Simulation summary

compound & space group & method & result \\
\hline
ZrMo2N3 & P-6m2, hexagonal & PET-OMAD-S (machine-learned potential) & unit cell volume 124.5 Å³; number of atoms in the cell 12 \\
antiperovskite Ca3SnO & - & B1WC & cell volume V 109.2 Å³; number of formula units Z 1; volume per atom 21.84 Å³ \\
MgZn2In2O6 & Cm & GGA-PBEsol & unit cell volume 280.0 Å³; number of atoms in the cell 22; volume per atom 12.73 Å³ \\
C7H7NO2Te4 & P21/c, monoclinic & HSE06+D3 & volume of the unit cell 1253 Å³; number of atoms in the cell 84 \\